## monoclinic CaLaBiFeO6 [Pc, monoclinic]
r²SCAN+U results
bulk modulus: 148 GPa

## NaYb(BH4)4 [C2/c]
r²SCAN results
formation energy: -0.3 eV per atom

## monoclinic Na2HgSe2 [C2/m, monoclinic]
r²SCAN+rVV10 results
bulk modulus: 21 GPa

## BaCaPd2 [R-3m]
r²SCAN results
formation energy: -0.5 eV per atom

## cubic Pd4SnSb12 [Im-3, cubic]
r²SCAN+rVV10 results
unscreened plasma energy of free electrons: 3.83 eV
lowest plasmon: 15.51 eV
plasmonic quality −ε1/ε2 at 633 nm: 0.08
sunlight absorbed by an opaque piece: 35 %
daylight through a 10 nm film: 16 %
mean interband ε2 from 800 to 2500 nm: 54

## Sn5Pb4Si3 [P3m1]
r²SCAN results
lowest optical phonon at the zone centre (negative if imaginary): 18.15 cm⁻¹

## tetragonal LaRh2AsP [P4/nmm, tetragonal]
r²SCAN results
interband ε2 (0.5 eV): 47
interband ε2 (0.75 eV): 34
interband ε2 (1 eV): 23
interband ε2 (1.25 eV): 19
interband ε2 (1.5 eV): 21
interband ε2 (2 eV): 15

## cubic perovskite KMgF3, H(i) center, at the chemical potential limit most favorable to the defect
r²SCAN with HSE06 band edges results
formation energy with Fermi level in mid gap: 2.36 eV